DFT results

With r2SCAN, we obtain for AgAuZn (P-6m2) a width of hyperbolic range of 0.00 eV and a mean interband ε2 from 800 to 2500 nm of 20.

Calculations on KCu4Se3 (P4/mmm) with r2SCAN yield a width of hyperbolic range of 0.00 eV and a mean interband ε2 from 800 to 2500 nm of 3.3.

Calculations on Zr6PtAs2 (P-62m) with r2SCAN yield a width of hyperbolic range of 0.00 eV and a mean interband ε2 from 800 to 2500 nm of 38.

Calculations on Ni9SnGe2 (P4/mmm) with r2SCAN yield a width of hyperbolic range of 0.00 eV and a mean interband ε2 from 800 to 2500 nm of 63.

With r2SCAN, we obtain for Na2CuSe2 (Cmc2_1) a width of hyperbolic range of 0.36 eV and a mean interband ε2 from 800 to 2500 nm of 6.4.

With r2SCAN, we obtain for ScHf5Zr6 (Cmmm) a width of hyperbolic range of 0.00 eV and a mean interband ε2 from 800 to 2500 nm of 33.

Calculations on LaPtAuCd2 (I4mm) with r2SCAN yield a width of hyperbolic range of 0.00 eV and a mean interband ε2 from 800 to 2500 nm of 39.

With r2SCAN, we obtain for CaNi2Al (Pmmn) a width of hyperbolic range of 0.00 eV and a mean interband ε2 from 800 to 2500 nm of 29.